Computed values

Crystal	Method	Remark	Result	experimental value
MgCu₂ (100) (Fd3̄m) on a NdZn (100) (Pm3̄m) substrate	r²SCAN+rVV10	-	W_sep 2.76 J/m2; shortest interatomic distance across the interface 2.31 Å; ΔΦ (MgCu₂ relative to NdZn) 0.26 eV	-
P-3m1 HfS2(0001) on P-6m2 InSe(0001)	r²SCAN+rVV10	-	W_sep 0.24 J/m2; shortest interatomic distance across the interface 3.52 Å; interface dipole 0.10 eV	-
RbLaS₂ (101̄4) (R3̄m) on a TiNiSn (110) (F4̄3m) substrate	r²SCAN+rVV10	-	W_sep 1.16 J/m2; shortest interatomic distance across the interface 2.38 Å; interface dipole -1.86 eV	-
SrMg₂As₂ (101̄1) (P3̄m1) on a BaS₃ (100) (P4̄2₁m) substrate	r²SCAN+rVV10	-	W_sep 0.522 J/m2; shortest interatomic distance across the interface 2.50 Å; interface dipole -0.215 eV	-
GdNbO₄ (110) (C2/c) on an AlGaN₂ (010) (Pmc2₁) [wurtzite (10-10)] substrate	r²SCAN+rVV10	-	W_sep 1.47 J/m2; shortest interatomic distance across the interface 1.89 Å; interface dipole -1.88 eV	-
TaBO₄ (100) (I4₁/amd) on a CoAsS (120) (Pca2₁) substrate	r²SCAN+rVV10	-	W_sep 0.71 J/m2; shortest interatomic distance across the interface 1.94 Å; interface dipole 0.37 eV	-
LiCl (100) (Fm3̄m) on a GeS (100) (Pnma) substrate	r²SCAN+rVV10	-	W_sep 0.25 J/m2; shortest interatomic distance across the interface 3.43 Å; interface dipole 0.11 eV	-
Bi₃Se₄ (0001) (R3̄m) on a Pd (111) (Fm3̄m) substrate	r²SCAN+rVV10	-	W_sep 2.02 J/m2; shortest interatomic distance across the interface 2.47 Å; ΔΦ (Bi₃Se₄ relative to Pd) -0.889 eV	-
Fm-3m ZrO2(110) on Pnma LaYO3(001)	r²SCAN+rVV10	-	W_sep 2.50 J/m2; shortest interatomic distance across the interface 2.07 Å	-
Pnma NiGe(101) on I4/mmm Ca4P2O(101)	r²SCAN+rVV10	this method failed a lab check: work of separation	W_sep 1.61 J/m2	-
LaCuOSe (102) (P4/nmm) on a GaP (100) (F4̄3m) substrate	r²SCAN+rVV10	-	W_sep 1.00 J/m2; shortest interatomic distance across the interface 1.90 Å; interface dipole -0.98 eV	-
Ti₃B₄ (001) (Immm) on a BN (110) (F4̄3m) substrate	r²SCAN+rVV10	this method failed a lab check: work of separation	W_sep 2.12 J/m2	-
Sc(0001) on Hf-ended HfB2(0001) (aluminium diboride structure)	r²SCAN+rVV10	-	W_sep 3.62 J/m2; work of adhesion (capped at twice the metal surface energy) 3.00 J/m2; contact angle 0 degrees; film–substrate separation 2.76 Å	-
GeSe (100) (Pnma) on a SrMg₂As₂ (0001) (P3̄m1) substrate	r²SCAN+rVV10	-	W_sep 0.657 J/m2; shortest interatomic distance across the interface 2.70 Å; interface dipole 0.706 eV	-
Mo (110) in contact with TaB (101) (CrB structure)	r²SCAN+rVV10	-	W_sep 4.65 J/m2; work of adhesion (capped at twice the metal surface energy) 4.65 J/m2; contact angle 68 degrees; film–substrate separation 1.85 Å	-
Cu (111) in contact with MgO (001) (rock salt structure)	r²SCAN+rVV10	this method failed a lab check: a work of adhesion's change between two substrates	W_sep 0.83 J/m2; work of adhesion (capped at twice the metal surface energy) 0.83 J/m2; contact angle 124 degrees	Cu on MgO: work of adhesion 0.63 J/m² (liquid metal containing dissolved oxygen)
ZnSnAs₂ (100) (I4̄2d) on a LaAsTe (001) (Pnma) substrate	r²SCAN+rVV10	-	W_sep 0.83 J/m2; shortest interatomic distance across the interface 2.55 Å; interface dipole 0.28 eV	-
Hf₃Al₃C₅ (0001) (P6₃/mmc) on a Ru (0001) (P6₃/mmc) substrate	r²SCAN+rVV10	-	W_sep 4.08 J/m2; shortest interatomic distance across the interface 2.45 Å; ΔΦ (Hf₃Al₃C₅ relative to Ru) -1.40 eV	-
ScRh₃ (100) (Pm3̄m) on a LaSe (100) (Fm3̄m) substrate	r²SCAN+rVV10	-	W_sep 2.85 J/m2; shortest interatomic distance across the interface 2.51 Å; ΔΦ (ScRh₃ relative to LaSe) 2.63 eV	-
Fm-3m Cs2PbCl6(110) on Fd-3m Lu2Sn2O7(110)	r²SCAN+rVV10	-	W_sep 0.52 J/m2; shortest interatomic distance across the interface 2.83 Å; interface dipole -0.20 eV	-
SrAu₂O₄ (110) (I4₁/a) on a BN (0001) (P6₃/mmc) substrate	r²SCAN+rVV10	-	W_sep 0.46 J/m2; shortest interatomic distance across the interface 1.51 Å; interface dipole 0.06 eV	-
BiSe₂ (101̄) (C2/m) on a LaP (100) (Fm3̄m) substrate	r²SCAN+rVV10	-	W_sep 1.34 J/m2; shortest interatomic distance across the interface 2.24 Å; interface dipole 0.739 eV	-
Ibam SiS2(110) on Fm-3m BaO(100), fit 2	r²SCAN+rVV10	-	W_sep 0.226 J/m2; shortest interatomic distance across the interface 3.42 Å; interface dipole 0.299 eV	-
Hf (0001) (P6₃/mmc) on a Bi₁₂SiO₂₀ (110) (I23) substrate	r²SCAN+rVV10	this method failed a lab check: work of separation	W_sep 4.29 J/m2	-